Crystal & Space group & Theory & Result \\
\hline
hexagonal CaCu$_2$Zn & P6$_3$/mmc, No. 194 & DFT (r2SCAN) & distance to the convex hull 15 meV per atom; cohesive energy E$_c$ 3.01 eV per atom; density of states at the Fermi level 0.41 per eV per atom; unenhanced Sommerfeld coefficient γ 3.88 mJ/(mol K²); calculated density 5.17 g cm⁻³ \\
Cu3Au-type TiIr$_3$ & - & DFT (PBEsol) & coefficient of linear expansion at 300 K averaged over the three principal axes 6.565 ×10⁻⁶ K⁻¹; average Grüneisen parameter at 300 K 2.286; isobaric heat capacity at 300 K 97.36 J/(mol K); entropy at 298.15 K 130.68 J/(mol K) \\
orthorhombic Sc$_2$Pd$_2$Zn & Immm, No. 71 & DFT (r2SCAN) & distance to the convex hull 49 meV per atom; cohesive energy E$_c$ 4.30 eV per atom; density of states at the Fermi level 0.63 per eV per atom; unenhanced Sommerfeld coefficient γ 7.40 mJ/(mol K²); calculated density 6.80 g cm⁻³ \\
orthorhombic Ba$_4$Te$_3$Se & Cmmm, No. 65 & r2SCAN+rVV10 & phonon entropy at 50 K 77.6 J/(mol K); phonon entropy at 100 K 183.2 J/(mol K); phonon entropy at 200 K 312.0 J/(mol K); phonon entropy at 298 K 389.6 J/(mol K); phonon entropy at 600 K 528.0 J/(mol K); phonon entropy at 1000 K 629.6 J/(mol K) \\
cubic Cr$_3$Co & Pm$\bar{3}$n, No. 223 & DFT (r2SCAN) & distance to the convex hull 252 meV per atom; cohesive energy E$_c$ 3.54 eV per atom; density of states at the Fermi level 0.97 per eV per atom; unenhanced Sommerfeld coefficient γ 9.16 mJ/(mol K²); calculated density 7.60 g cm⁻³ \\
monoclinic Ca$_2$Ir$_2$Zn$_3$In & Cm, No. 8 & DFT (r2SCAN) & distance to the convex hull 68 meV per atom; cohesive energy E$_c$ 3.57 eV per atom; density of states at the Fermi level 0.39 per eV per atom; unenhanced Sommerfeld coefficient γ 7.28 mJ/(mol K²); calculated density 8.11 g cm⁻³; E$_{form}$ (SOC) -0.402 eV per atom \\
monoclinic Mo$_2$VSe$_6$ & Cm, No. 8 & PBEsol+DMFT & Sommerfeld coefficient γ 17.685 mJ/(mol K²) \\
monoclinic Zr$_4$RhPdP$_2$ & Pm, No. 6 & PBEsol+DMFT & Sommerfeld coefficient γ 13.024 mJ/(mol K²) \\
CaSrSb & I4/mmm & PET-OMAD-S (machine-learned potential) & wavenumber of the lowest-lying optical phonon at the Brillouin zone centre (negative if imaginary) 66.44 cm⁻¹; coefficient of linear expansion at 300 K averaged over the three principal axes 22.41 ×10⁻⁶ K⁻¹; in-plane (⊥ c) coefficient of linear thermal expansion at 300 K 27.61 ×10⁻⁶ K⁻¹; linear expansion coefficient α$_{∥c}$ at 300 K 12.02 ×10⁻⁶ K⁻¹; average Grüneisen parameter at 300 K 1.595; isobaric heat capacity at 300 K 75.48 J/(mol K) \\
hexagonal AcAgHg & P$\bar{6}$m2, No. 187 & DFT (r2SCAN) & distance to the convex hull 0.0 meV per atom; cohesive energy E$_c$ 2.76 eV per atom; density of states at the Fermi level 0.56 per eV per atom; unenhanced Sommerfeld coefficient γ 3.93 mJ/(mol K²); calculated density 10.64 g cm⁻³; E$_{form}$ (SOC) -0.508 eV per atom \\
monoclinic LiSnN & C2/m, No. 12 & r2SCAN+rVV10 & distance to the convex hull 49 meV per atom; cohesive energy E$_c$ 3.61 eV per atom; density of states at the Fermi level 0.03 per eV per atom; unenhanced Sommerfeld coefficient γ 0.24 mJ/(mol K²); calculated density 5.28 g cm⁻³; E$_{form}$ (SOC) -0.309 eV per atom \\
tetragonal Ag$_2$NiF$_6$ & P4$_2$/mnm, No. 136 & r2SCAN+U & distance to the convex hull 50 meV per atom; density of states at the Fermi level 0.05 per eV per atom; unenhanced Sommerfeld coefficient γ 1.08 mJ/(mol K²); calculated density 5.39 g cm⁻³ \\
Pd2PtGa & P4/mbm & DFT (r2SCAN) & distance to the convex hull 14 meV per atom; cohesive energy E$_c$ 4.66 eV per atom; density of states at the Fermi level 0.63 per eV per atom; unenhanced Sommerfeld coefficient γ 5.96 mJ/(mol K²); calculated density 13.41 g cm⁻³; E$_{form}$ (SOC) -0.470 eV per atom \\
triclinic KPu$_2$Br$_8$ & P$\bar{1}$, No. 2 & r2SCAN+U & distance to the convex hull 32 meV per atom; density of states at the Fermi level 0.51 per eV per atom; unenhanced Sommerfeld coefficient γ 13.3 mJ/(mol K²); calculated density 4.78 g cm⁻³ \\
rhombohedral LaSc$_2$Cu$_4$Al & R$\bar{3}$m, No. 166 & DFT (r2SCAN) & distance to the convex hull 87 meV per atom; cohesive energy E$_c$ 4.13 eV per atom; density of states at the Fermi level 0.63 per eV per atom; unenhanced Sommerfeld coefficient γ 11.92 mJ/(mol K²); calculated density 5.70 g cm⁻³ \\
orthorhombic Ta$_6$W$_5$Ru & Immm, No. 71 & PBEsol+DMFT & Sommerfeld coefficient γ 15.11 mJ/(mol K²) \\